NiCu6 [C2/m] by DFT (PBEsol) -> volume of the unit cell 156.0 Å³, number of formula units Z 2
GeO8Sn3 [Pmmm] by PET-OMat-S (machine-learned potential) -> volume of the unit cell (12 atoms) 143.4 Å³, volume per atom 11.95 Å³
BaIn2O4 [P2_1/c] by HSE06 hybrid DFT -> volume of the unit cell (56 atoms) 826.0 Å³
La2MoO6 [I-42m] by SCAN -> volume of the unit cell 295.2 Å³, number of atoms in the cell 18